Calculated properties

At the Boltzmann equation in PET-MAD, on a structure that the potential relaxed and DFT didn't level, zinc-blende ZnS in F-43m (temperature: 300) shows a directionally averaged lattice contribution to the thermal conductivity at 300 K (MLFF + BTE) of 43.85 W m⁻¹ K⁻¹, a κ_L along the highest-κ_L direction (BTE, MLIP, 300 K) of 43.85 W m⁻¹ K⁻¹, a Boltzmann-transport lattice thermal conductivity κ_l along the poorest-conducting direction at 300 K from a machine-learned force field of 43.85 W m⁻¹ K⁻¹, a MLIP-based Boltzmann-transport lattice thermal conductivity anisotropy (highest/lowest direction) at 300 K of 1.00, an isotopically pure mean κ_L at 300 K (MLIP, BTE) of 50.10 W m⁻¹ K⁻¹ and an average phonon linewidth as a percentage of frequency at 300 K from a BTE calculation with a machine learning potential (MLP) of 1.84 %. Experiment gives it a thermal conductivity of 27 W/(m K) (m-ZnS grade).

According to Boltzmann equation in PET-MAD, on a structure that the potential relaxed and DFT didn't, titanium disulfide in P-3m1 (temperature: 300) has a directionally averaged lattice contribution to the thermal conductivity at 300 K (MLFF + BTE) of 7.57 W m⁻¹ K⁻¹, an isotopically pure mean κ_L at 300 K (MLIP, BTE) of 7.60 W m⁻¹ K⁻¹, an average phonon linewidth as a percentage of frequency at 300 K from a BTE calculation with a machine learning potential (MLP) of 6.43 %, a wave-like tunneling fraction of κ_L at 300 K from the Boltzmann transport equation with a machine learning potential of 2.28 %, a 4ph share of the total scattering rate of heat-carrying phonons at 300 K (phonon BTE with an ML potential) of 12.2 % and a phonon MFP at 50% of cumulative κ_L at 300 K from the Boltzmann transport equation with an MLIP of 37.6 nm. In experiments on TiS2 (CdI2 type, P-3m1), the thermal conductivity is 4 W/(m K) (polycrystal, 298 K, approximate value).

According to Boltzmann equation in PET-MAD, on a structure that the potential relaxed and DFT didn't, Cu2S4SbTl in Ama2 (temperature: 300) has a directionally averaged lattice contribution to the thermal conductivity at 300 K (MLFF + BTE) of 0.65 W m⁻¹ K⁻¹, a κ_L along the highest-κ_L direction (BTE, MLIP, 300 K) of 0.76 W m⁻¹ K⁻¹, a Boltzmann-transport lattice thermal conductivity κ_l along the poorest-conducting direction at 300 K from a machine-learned force field of 0.59 W m⁻¹ K⁻¹, a MLIP-based Boltzmann-transport lattice thermal conductivity anisotropy (highest/lowest direction) at 300 K of 1.29, an isotopically pure mean κ_L at 300 K (MLIP, BTE) of 0.65 W m⁻¹ K⁻¹ and an average phonon linewidth as a percentage of frequency at 300 K from a BTE calculation with a machine learning potential (MLP) of 6.32 %.

At the Boltzmann equation in PET-OMat, on a structure that the potential relaxed and DFT didn't level, β-FeMoO4 in C2/m (temperature: 300) (remark: without scattering by spins) shows a directionally averaged lattice contribution to the thermal conductivity at 300 K (MLFF + BTE) of 1.59 W m⁻¹ K⁻¹, a κ_L along the highest-κ_L direction (BTE, MLIP, 300 K) of 1.73 W m⁻¹ K⁻¹, a Boltzmann-transport lattice thermal conductivity κ_l along the poorest-conducting direction at 300 K from a machine-learned force field of 1.43 W m⁻¹ K⁻¹, a MLIP-based Boltzmann-transport lattice thermal conductivity anisotropy (highest/lowest direction) at 300 K of 1.21, an isotopically pure mean κ_L at 300 K (MLIP, BTE) of 1.59 W m⁻¹ K⁻¹ and a MLIP lattice thermal conductivity in the a direction at 300 K from the phonon BTE of 1.70 W m⁻¹ K⁻¹.

At the Boltzmann equation in PET-MAD, on a structure that the potential relaxed and DFT didn't level, Ge4Li3Nb4RhRu3 in P-43m (temperature: 300) shows a directionally averaged lattice contribution to the thermal conductivity at 300 K (MLFF + BTE) of 10.93 W m⁻¹ K⁻¹, a κ_L along the highest-κ_L direction (BTE, MLIP, 300 K) of 10.93 W m⁻¹ K⁻¹, a Boltzmann-transport lattice thermal conductivity κ_l along the poorest-conducting direction at 300 K from a machine-learned force field of 10.93 W m⁻¹ K⁻¹, a MLIP-based Boltzmann-transport lattice thermal conductivity anisotropy (highest/lowest direction) at 300 K of 1.00, an isotopically pure mean κ_L at 300 K (MLIP, BTE) of 11.48 W m⁻¹ K⁻¹ and an average phonon linewidth as a percentage of frequency at 300 K from a BTE calculation with a machine learning potential (MLP) of 0.72 %.

According to Boltzmann equation in PET-OMat, on a structure that the potential relaxed and DFT didn't, Ba5Co2N4 in P4/ncc (temperature: 300) (remark: without scattering by spins) has a directionally averaged lattice contribution to the thermal conductivity at 300 K (MLFF + BTE) of 0.87 W m⁻¹ K⁻¹, a κ_L along the highest-κ_L direction (BTE, MLIP, 300 K) of 0.94 W m⁻¹ K⁻¹, a Boltzmann-transport lattice thermal conductivity κ_l along the poorest-conducting direction at 300 K from a machine-learned force field of 0.84 W m⁻¹ K⁻¹, a MLIP-based Boltzmann-transport lattice thermal conductivity anisotropy (highest/lowest direction) at 300 K of 1.12, an isotopically pure mean κ_L at 300 K (MLIP, BTE) of 0.87 W m⁻¹ K⁻¹ and a MLIP lattice thermal conductivity in the a direction at 300 K from the phonon BTE of 0.84 W m⁻¹ K⁻¹.

According to Boltzmann equation in PET-MAD, on a structure that the potential relaxed and DFT didn't, calcium polonide in Fm-3m (temperature: 300) has a directionally averaged lattice contribution to the thermal conductivity at 300 K (MLFF + BTE) of 6.16 W m⁻¹ K⁻¹, a κ_L along the highest-κ_L direction (BTE, MLIP, 300 K) of 6.16 W m⁻¹ K⁻¹, a Boltzmann-transport lattice thermal conductivity κ_l along the poorest-conducting direction at 300 K from a machine-learned force field of 6.16 W m⁻¹ K⁻¹, a MLIP-based Boltzmann-transport lattice thermal conductivity anisotropy (highest/lowest direction) at 300 K of 1.00, an isotopically pure mean κ_L at 300 K (MLIP, BTE) of 6.17 W m⁻¹ K⁻¹ and an average phonon linewidth as a percentage of frequency at 300 K from a BTE calculation with a machine learning potential (MLP) of 3.00 %.

According to Boltzmann equation in PET-MAD, on a structure that the potential relaxed and DFT didn't, kesterite Ag2ZnGeS4 in I-4 (temperature: 300) has a directionally averaged lattice contribution to the thermal conductivity at 300 K (MLFF + BTE) of 0.674 W m⁻¹ K⁻¹, a κ_L along the highest-κ_L direction (BTE, MLIP, 300 K) of 0.68 W m⁻¹ K⁻¹, a Boltzmann-transport lattice thermal conductivity κ_l along the poorest-conducting direction at 300 K from a machine-learned force field of 0.67 W m⁻¹ K⁻¹, a MLIP-based Boltzmann-transport lattice thermal conductivity anisotropy (highest/lowest direction) at 300 K of 1.02, an isotopically pure mean κ_L at 300 K (MLIP, BTE) of 0.68 W m⁻¹ K⁻¹ and an average phonon linewidth as a percentage of frequency at 300 K from a BTE calculation with a machine learning potential (MLP) of 4.96 %.

According to Boltzmann equation in PET-MAD, on a structure that the potential relaxed and DFT didn't, ZnCN2 in I-4m2 (temperature: 300) has a directionally averaged lattice contribution to the thermal conductivity at 300 K (MLFF + BTE) of 7.97 W m⁻¹ K⁻¹, a κ_L along the highest-κ_L direction (BTE, MLIP, 300 K) of 9.29 W m⁻¹ K⁻¹, a Boltzmann-transport lattice thermal conductivity κ_l along the poorest-conducting direction at 300 K from a machine-learned force field of 5.35 W m⁻¹ K⁻¹, a MLIP-based Boltzmann-transport lattice thermal conductivity anisotropy (highest/lowest direction) at 300 K of 1.74, an isotopically pure mean κ_L at 300 K (MLIP, BTE) of 8.10 W m⁻¹ K⁻¹ and an average phonon linewidth as a percentage of frequency at 300 K from a BTE calculation with a machine learning potential (MLP) of 4.15 %.

At the Boltzmann equation in PET-MAD, on a structure that the potential relaxed and DFT didn't level, LiLuMg4S6 in Fddd (temperature: 300) shows a directionally averaged lattice contribution to the thermal conductivity at 300 K (MLFF + BTE) of 3.83 W m⁻¹ K⁻¹, a κ_L along the highest-κ_L direction (BTE, MLIP, 300 K) of 4.03 W m⁻¹ K⁻¹, a Boltzmann-transport lattice thermal conductivity κ_l along the poorest-conducting direction at 300 K from a machine-learned force field of 3.42 W m⁻¹ K⁻¹, a MLIP-based Boltzmann-transport lattice thermal conductivity anisotropy (highest/lowest direction) at 300 K of 1.18, an isotopically pure mean κ_L at 300 K (MLIP, BTE) of 3.85 W m⁻¹ K⁻¹ and an average phonon linewidth as a percentage of frequency at 300 K from a BTE calculation with a machine learning potential (MLP) of 2.30 %.

At the Boltzmann equation in PET-MAD, on a structure that the potential relaxed and DFT didn't level, sodium trivanadate in P21/m (temperature: 300) shows a directionally averaged lattice contribution to the thermal conductivity at 300 K (MLFF + BTE) of 2.76 W m⁻¹ K⁻¹, a κ_L along the highest-κ_L direction (BTE, MLIP, 300 K) of 5.43 W m⁻¹ K⁻¹, a Boltzmann-transport lattice thermal conductivity κ_l along the poorest-conducting direction at 300 K from a machine-learned force field of 0.95 W m⁻¹ K⁻¹, a MLIP-based Boltzmann-transport lattice thermal conductivity anisotropy (highest/lowest direction) at 300 K of 5.73, an isotopically pure mean κ_L at 300 K (MLIP, BTE) of 2.77 W m⁻¹ K⁻¹ and an average phonon linewidth as a percentage of frequency at 300 K from a BTE calculation with a machine learning potential (MLP) of 3.66 %.

At the Boltzmann equation in PET-MAD, on a structure that the potential relaxed and DFT didn't level, Hg3MoO6 in R-3 (temperature: 300) shows a directionally averaged lattice contribution to the thermal conductivity at 300 K (MLFF + BTE) of 1.90 W m⁻¹ K⁻¹, a κ_L along the highest-κ_L direction (BTE, MLIP, 300 K) of 2.03 W m⁻¹ K⁻¹, a Boltzmann-transport lattice thermal conductivity κ_l along the poorest-conducting direction at 300 K from a machine-learned force field of 1.63 W m⁻¹ K⁻¹, a MLIP-based Boltzmann-transport lattice thermal conductivity anisotropy (highest/lowest direction) at 300 K of 1.25, an isotopically pure mean κ_L at 300 K (MLIP, BTE) of 1.90 W m⁻¹ K⁻¹ and an average phonon linewidth as a percentage of frequency at 300 K from a BTE calculation with a machine learning potential (MLP) of 6.08 %.